Computed values

## BaMnAsF [P4/nmm, tetragonal], 600 K
r2SCAN meta-GGA results
grain-interior phonon thermal conductivity parallel to a at 100 nm grain size: 2.6 W/(m K)
κL ∥ b (within one 100 nm grain): 2.6 W/(m K)
lattice thermal conductivity κL of an individual 100 nm crystallite along the c axis: 1.4 W/(m K)

## CaMnP2O7 [P-1], at 300 K
r2SCAN+U results
grain-interior phonon thermal conductivity parallel to a at 100 nm grain size: 1.7 W/(m K)
κL ∥ b (within one 100 nm grain): 2.2 W/(m K)
lattice thermal conductivity κL of an individual 100 nm crystallite along the c axis: 2.0 W/(m K)